Computed values

Q: What does HSE06 give for Sc₈Se₃S₄ (space group C2/m)?
A: The calculated bandgap is 0.00 eV.

Task: estimate the r2SCAN result for GdTcRhSi2 (space group I-4m2).
Answer: calculated bandgap 0.00 eV

Q: What does r2SCAN+rVV10 give for C₁₃H₉BF₂N₂O (space group Cc)?
A: The calculated bandgap is 1.85 eV.

Task: estimate the HSE06 result for AlVO4 (space group C2/m).
Answer: calculated bandgap 3.87 eV

Task: estimate the PBEsol result for Zn2MoO4(TeO3) (space group P21).
Answer: calculated bandgap 3.31 eV

Task: estimate the r2SCAN result for FeTi₂Ga₂ (space group P4/mbm) (-1.5% biaxial strain in the (001) plane).
Answer: calculated bandgap 0.00 eV

Task: estimate the r2SCAN result for a (112̄0)-cut slab of NiSnBi (about 8 Å thick (on the ordered crystal's own axes)).
Answer: calculated bandgap 0.00 eV

Q: What does HSE06 give for Ba₂CaCuMn₂F₁₄ (space group C2/c)?
A: The calculated bandgap is 3.85 eV.

Task: estimate the PBEsol result for Pd₅Zn₃ (space group Cmmm) (+3% biaxial strain in the (010) plane).
Answer: calculated bandgap 0.00 eV

Q: What does r2SCAN give for FeN (space group P6₃mc)?
A: The calculated bandgap is 0.79 eV.

Task: estimate the N12-SX result for W₃Se₂Te₄ (space group P6̄m2) (+2% biaxial strain in the (0001) plane, other dimensions held).
Answer: calculated bandgap 0.44 eV

Task: estimate the HSE06 result for Ti₆Ni₄InGa (space group I4/mmm).
Answer: calculated bandgap 0.00 eV